Compound & Symmetry & Functional & Result \\
\hline
orthorhombic intermetallic ZrReFe & Amm2 & DFT-PBE & unit cell volume (Z = 8) 385.9 Å³ \\
tetragonal ordered Cd$_{0.8}$Hg$_{0.2}$Te & I-4m2 & MACE-MPA-0 (machine-learned potential) & volume of the conventional unit cell 737.3 Å³; number of atoms in the cell 20; volume per atom 36.87 Å³ \\
hexagonal intermetallic TaAu$_5$ & P-62m & DFT-r2SCAN & unit cell volume (Z = 1) 104.0 Å³ \\
tetragonal intermetallic NiAgCo$_2$ & P4mm & EAM (force field) & volume of the conventional unit cell (Z = 1) 51.39 Å³ \\